Computed values

We ran r2SCAN+rVV10 on orthorhombic CdBa2AsP [Cmc2_1] and found that its nearest neighbours (Cd–P) is 2.67 Å, its nearest neighbours (Cd–As) is 2.87 Å and its nearest neighbours (Ba–P) is 3.12 Å.
We ran DFT (r2SCAN) on AgScSnS3 [Pnma] and found that its nearest neighbours (Ag–S) is 2.47 Å, its nearest neighbours (Sc–S) is 2.55 Å and its nearest neighbours (Sn–S) is 2.60 Å.
When cubic InRhTm4 [F-43m] is calculated with DFT (r2SCAN), the nearest neighbours (Tm–Rh) is 2.77 Å, the nearest neighbours (In–In) is 3.15 Å and the nearest neighbours (Tm–In) is 3.17 Å.
When trigonal RhAgBaF6 [P312] is calculated with DFT (r2SCAN), the nearest neighbours (Rh–F) is 1.99 Å, the nearest neighbours (Ag–F) is 2.42 Å and the nearest neighbours (Ba–F) is 2.61 Å.
We ran DFT (r2SCAN) on Sc4PtCu2Zn [R-3m] and found that its nearest neighbours (Sc–Cu) is 2.77 Å, its nearest neighbours (Sc–Pt) is 2.79 Å and its nearest neighbours (Sc–Zn) is 2.85 Å.
When triclinic Cd3As2O8 [P-1] is calculated with DFT (r2SCAN), the nearest neighbours (As–O) is 1.69 Å and the nearest neighbours (Cd–O) is 2.17 Å.
When tetragonal Fe3TiHf2 [P4/mmm] is calculated with DFT (r2SCAN), the nearest neighbours (Ti–Fe) is 2.61 Å and the nearest neighbours (Hf–Fe) is 2.69 Å.
We ran DFT (r2SCAN) on monoclinic NiCo2Zr2 [C2/c] and found that its nearest neighbours (Co–Co) is 2.29 Å, its nearest neighbours (Co–Ni) is 2.42 Å and its nearest neighbours (Zr–Co) is 2.63 Å.
We ran DFT (r2SCAN) on tetragonal Sn4PtRh3Ca2 [P-4m2] and found that its nearest neighbours (Rh–Sn) is 2.59 Å, its nearest neighbours (Pt–Sn) is 2.65 Å and its nearest neighbours (Ca–Sn) is 3.36 Å.
When C7H2Br2FN [P21/c] is calculated with r2SCAN+rVV10, the nearest neighbours (C–H) is 1.08 Å, the nearest neighbours (C–N) is 1.16 Å, the nearest neighbours (C–F) is 1.34 Å, the nearest neighbours (C–C) is 1.38 Å and the nearest neighbours (C–Br) is 1.88 Å.
We ran DFT (r2SCAN) on monoclinic GaZn4Ag [C2/m] and found that its nearest neighbours (Zn–Ga) is 2.63 Å, its nearest neighbours (Zn–Zn) is 2.63 Å and its nearest neighbours (Ag–Zn) is 2.66 Å.
When tetragonal Fe2Y2B2CN [P4mm] is calculated with DFT (r2SCAN), the nearest neighbours (B–N) is 1.44 Å, the nearest neighbours (B–C) is 1.47 Å, the nearest neighbours (Fe–B) is 2.21 Å, the nearest neighbours (Y–N) is 2.40 Å and the nearest neighbours (Y–C) is 2.41 Å.